Ta2TiWC2 (space group P3m1) | DFT-r2SCAN | unit-cell volume (6 atoms): 79.27 Å³
BaLaNb2O3N3 (space group Pmc2_1) | r2SCANh | unit-cell volume: 274.8 Å³ | number of atoms in the cell: 20 | volume per atom: 13.74 Å³
Cd3Hg3S4Se2 (space group P1) | DFT-r2SCAN | unit-cell volume (Z = 1): 323.0 Å³
Mg2PN3 (space group Cmc2_1) | DFT-r2SCAN | unit-cell volume (24 atoms): 257.2 Å³
SnAs2Po4 (space group R-3m) | r2SCAN+rVV10 | unit-cell volume (hexagonal axes, Z = 3): 649.9 Å³
Zr3TaC (space group Pm-3m) | TM | unit-cell volume: 93.19 Å³ | number of formula units Z: 1
ordered Na0.5Li0.5GaS2 (space group I-4) | r2SCAN+rVV10 | unit-cell volume: 340.8 Å³ | number of atoms in the cell: 16
TaAg (space group Cmmm) | DFT-PBE | unit-cell volume (Z = 2): 71.27 Å³
Pb3Si2C3 (space group Fmm2) | DFT-PBEsol | unit-cell volume: 615.1 Å³ | number of atoms in the cell: 32
C16H9ClF3N3O2 (space group Pc) | r2SCAN+rVV10 | unit-cell volume: 729.6 Å³ | number of formula units Z: 2 | volume per atom: 10.73 Å³
ScIn4Al3N8 (space group Pm) | PET-OMAD-S+D3(BJ) (machine-learned potential) | unit-cell volume: 209.8 Å³ | number of formula units Z: 1 | volume per atom: 13.11 Å³
La6InBi (space group P4/mmm) | DFT-r2SCAN | unit-cell volume (8 atoms): 262.1 Å³
GeSe2 (space group Fdd2) | DFT-PBEsol | unit-cell volume (72 atoms): 2067 Å³ | volume per atom: 28.71 Å³
HfPtBe (space group P6_3/mmc) | DFT-r2SCAN | unit-cell volume (Z = 2): 91.74 Å³
TiNb4C4 (space group I4/m) | r2SCAN+SOC | unit-cell volume: 220.9 Å³ | number of atoms in the cell: 18
SnO2 (space group C2/c) | DFT-PBE | unit-cell volume: 414.1 Å³ | number of atoms in the cell: 24
AlTaO4 (space group Cmc2_1) | DFT-r2SCAN | unit-cell volume (24 atoms): 285.2 Å³
MgAl2Se4 (space group Aem2) | DFT-r2SCAN | unit-cell volume (28 atoms): 712.8 Å³
ordered Hf0.5Zr0.5Nb2MoC3 (space group Pm) | DFT-HSE06 | unit-cell volume (14 atoms): 172.9 Å³
Hg2STe (space group Pmc21) | WC | unit-cell volume: 239.4 Å³ | number of formula units Z: 2
GdAuSb2 (space group P4/nmm) | MACE-MPA-0 (machine-learned potential) | unit-cell volume (Z = 2): 198.1 Å³
GdYSc2O6 (space group Pmc2_1) | DFT-PBE | unit-cell volume (Z = 2): 252.2 Å³
Y6CoNi (space group Pmc2_1) | DFT-r2SCAN | unit-cell volume (16 atoms): 421.6 Å³ | volume per atom: 26.35 Å³
SnSi4Ge5 (space group Imm2) | MACE-MPA-0 (machine-learned potential) | unit-cell volume: 459.3 Å³ | number of formula units Z: 2
ZrTaTi2Si4 (space group Pmm2) | PET-MAD-S 1.6 (machine-learned potential) | unit-cell volume: 127.1 Å³ | number of atoms in the cell: 8
CaHgCl4 (space group P2_1/c) | r2SCAN+rVV10 | unit-cell volume: 325.6 Å³ | number of formula units Z: 2
MnCoNi6 (space group P4/mmm) | DFT-PBE | unit-cell volume: 89.40 Å³ | number of atoms in the cell: 8
Tm2ZrNi2 (space group C2/m) | DFT-r2SCAN | unit-cell volume: 404.4 Å³ | number of atoms in the cell: 20 | volume per atom: 20.22 Å³
SrPdGa2 (space group R-3m) | PET-MAD-S 1.6 (machine-learned potential) | unit-cell volume (hexagonal axes): 269.6 Å³ | number of atoms in the cell: 12 | volume per atom: 22.47 Å³
Zr6C3N (space group C2) | DFT-HSE06 | unit-cell volume: 305.8 Å³ | number of atoms in the cell: 20
ordered Cs0.5K0.5NaS (space group P4mm) | DFT-PBEsol | unit-cell volume: 165.8 Å³ | number of atoms in the cell: 6 | volume per atom: 27.64 Å³
SnGe8Si3 (space group P3m1) | GFN1-xTB (tight binding) | unit-cell volume (12 atoms): 292.3 Å³